We ran r2SCAN+rVV10 on the Bi2PtY5 (010) surface (Pnma, no. 62) (top layer Bi, then Y) and found that its outward relaxation of surface Bi atoms relative to the slab center is 0.01 Å.
We ran the Boltzmann equation for a metal (r2SCAN, scaled by Ziman's formula, with PBEsol's spin-orbit correction) on HfNb2C3 (I4/mmm) (spin-orbit: if heavy) and found that its phonon-limited resistivity at 77 K from the Ziman formula (r2SCAN, including any spin-orbit correction) is 4.05 μΩ-cm.
When N on O's site next to interstitial H in rutile SnO2 (P42/mnm) is calculated with HSE, the E_bind (N_O^{•} + H_i^{•} → (N_O–H_i)^{••}, positive means attraction) is 0.26 eV, the E_bind (N_O^{×} + H_i^{•} → (N_O–H_i)^{•}, positive means attraction) is 0.08 eV and the E_bind (N_O′ + H_i^{•} → (N_O–H_i)^{×}, positive means attraction) is 1.94 eV.
We ran r²SCAN on Ru2Mn6H (I4/mmm, no. 139) and found that its formation energy per atom is -0.10 eV/atom.
When the Cu3Au-type Ir3Ta (100) surface (top layer half a plane of Ir, then TaIr) is calculated with r²SCAN, the workfunction is 4.56 eV.
We ran HSE06+SOC on AuO (C2/c, no. 15) and found that its intrinsic carrier concentration at 300 K is 1.4e+19 cm^-3, its intrinsic carrier concentration at 600 K is 7.3e+19 cm^-3 and its intrinsic carrier concentration at 900 K is 1.6e+20 cm^-3.
When Bi2NdLi3S6 (C2/m, no. 12) is calculated with r²SCAN (remark: 4f levels left out), the calculated bandgap is 2.43 eV.
When ScY6Se8 (Fm-3m, no. 225) is calculated with r2SCAN+rVV10, the average QTAIM charge of Y is 1.76 e, the average QTAIM charge of Sc is 1.67 e and the average QTAIM charge of Se is -1.53 e.
When SnGa2In2 (C2/m, no. 12) is calculated with r²SCAN, the real part of the dielectric function at 633 nm is -34 and the imaginary permittivity ε″ at 633 nm is 35.
When Zn2SrN2 (P-3m1, no. 164) is calculated with G0W0 with the Wannier-Mott model (from r2SCAN), the lowest direct excitonic transition energy from G₀W₀ and the Bethe–Salpeter equation is 1.63 eV.
When Sn4AuPd2 (C2/m, no. 12) is calculated with r²SCAN, the 400–700 nm absorption cross section per volume of a sphere in water in the small-particle limit is 14 μm²/μm³ and the 700–1350 nm absorption cross section per volume of a sphere in water in the small-particle limit is 3.4 μm²/μm³.
We ran r²SCAN on Rh3NiLa2As4 (P-4m2, no. 115) and found that its plasma frequency ω_p is 3.37 eV, its Fermi velocity v_F (rms) is 3.61 ×10⁵ m/s, its ρ·λ is 16.6 ×10⁻¹⁶ Ω m², its smallest intraband plasma frequency is 2.11 eV, its Drude plasma energy (maximum over directions) is 3.85 eV and its resistivity–mean free path product along the best axis is 13.1 ×10⁻¹⁶ Ω m².
We ran TASK on Y2CoNi4Si3 (P-4m2) (at 6 GPa) and found that its magnetic moment per atom is 0.26 μ_B/atom.
When amorphous As48Si8Se26Te18 is calculated with r2SCAN+rVV10 (remark: a learned potential made the glass; this method failed its lab check; its conductivities tend to be low), the thermal conductivity at 600 K from Allen-Feldman theory is 0.133 W/m-K.
We ran r²SCAN on GaAu6Ag (P4/mmm, no. 123) and found that its volume is 17.3 Å3/atom.
We ran PBEsol+DMFT on AlNb3 (P4/mmm, no. 123) (under +4.5% shear between [110] and [001]) and found that its maximum PM-phase persistent d-shell moment is 0.088 μB, its instantaneous d-shell moment (maximum over sites) is 1.754 μB and its quasiparticle mass enhancement factor m*/m_b is 1.102.
When AuBa3As (C2/m, no. 12) is calculated with r2SCAN+rVV10, the volume is 37.1 Å3/atom.
We ran r²SCAN on Al2CuSe3S (P1, no. 1) and found that its electric field gradient V_zz at Cu is -7.59 ×10²¹ V/m², its (V_xx − V_yy)/V_zz at the Cu site is 0.27, its unsigned quadrupole coupling constant (QCC) of Cu is 40.4 MHz, its highest-frequency Cu NQR line is 20.4 MHz, its electric field gradient V_zz at S is -6.56 ×10²¹ V/m² and its (V_xx − V_yy)/V_zz at the S site is 0.41.
We ran r²SCAN on ordered ScTe0.5S0.5 (R3m, no. 160) and found that its Fermi-level DOS including spin-orbit effects is 0.12 per eV per atom.
We ran r2SCAN+rVV10 on Ba3SeS2 (P-3m1, no. 164) (temperature: 600 K) and found that its phonon frequency below which 50% of the heat is carried is 45 cm-1 and its phonon frequency below which 90% of the heat is carried is 89 cm-1.
We ran r²SCAN on ordered Hg0.25Cd0.75O (Pmn2_1, no. 31) and found that its D(E_F) is 0.008 per eV per atom.
We ran HSE on Rh2Se2BrCl (Cm, no. 8) and found that its calculated bandgap is 1.80 eV.
When Tl2NaKI4 (P2/m, no. 10) is calculated with r2SCAN+rVV10, the energy above the ground-state hull is 26 meV atom⁻¹, the atomization energy per atom is 2.70 eV/atom, the D_calc is 5.06 g/cm3 and the formation energy with SOC is -1.078 eV/atom.
We ran r²SCAN on FeMo3S4 (P-1) and found that its energy above the ground-state hull is 23 meV atom⁻¹, its atomization energy per atom is 4.88 eV/atom and its D_calc is 5.77 g/cm3.
We ran HSE on Sr2CuO2F2 (I4/mmm) and found that its calculated bandgap is 2.92 eV.
When Nb6TaSb (Amm2, no. 38) is calculated with r²SCAN, the ε_2 at 0.5 eV excluding the intraband (Drude) term is 100, the ε_2 at 0.75 eV excluding the intraband (Drude) term is 68, the ε_2 at 1 eV excluding the intraband (Drude) term is 58, the ε_2 at 1.25 eV excluding the intraband (Drude) term is 47, the ε_2 at 1.5 eV excluding the intraband (Drude) term is 38 and the ε_2 at 2 eV excluding the intraband (Drude) term is 23.
When SnSSe (I4_1md, no. 109) (uniaxial strain ∥ [110]: +1.5%) is calculated with GGA-PBEsol, the softest optical mode frequency at q = 0 (negative if unstable) is 49.06 cm-1, the directionally averaged lattice thermal conductivity κ_L at 300 K is 4.017 W/m-K, the phonon thermal conductivity κ_ph in the plane normal to c at 300 K is 4.076 W/m-K, the c-axis phonon thermal conductivity κ_ph at T = 300 K is 3.899 W/m-K and the average κ_L at 300 K (isotopically pure) is 4.064 W/m-K.
We ran r2SCAN+rVV10 on CeTlNa2Se4 (P2/m, no. 10) and found that its average QTAIM charge of Na is 0.85 e, its average QTAIM charge of Tl is 0.78 e, its average QTAIM charge of Ce is 1.85 e and its average QTAIM charge of Se is -1.09 e.
When CuBa2O2F (R-3m, no. 166) is calculated with DD-r2SCANH, the calculated min. direct gap is 5.015 eV.
When Ni4V2ZrAs4 (Pm, no. 6) is calculated with r²SCAN, the max. atomic-sphere spin moment m_s is 1.78 μB.
When V_Al^{×} in alpha-AlO2H (at the Al-rich extreme) is calculated with r²SCAN, the formation energy of the unrelaxed defect is 14.70 eV and the change in net magnetic moment is 1 μB.
When Hf0.65Ti0.35O2 glass is calculated with r2SCAN+rVV10 (remark: a learned potential made the glass), the harmonic vibrational heat capacity per unit mass at 100 K is 0.133 kJ/(kg K), the harmonic vibrational heat capacity per unit mass at 150 K is 0.205 kJ/(kg K), the harmonic vibrational heat capacity per unit mass at 200 K is 0.263 kJ/(kg K), the harmonic vibrational heat capacity per unit mass at 250 K is 0.306 kJ/(kg K), the harmonic vibrational heat capacity per unit mass at 300 K is 0.338 kJ/(kg K) and the harmonic vibrational heat capacity per unit mass at 400 K is 0.379 kJ/(kg K).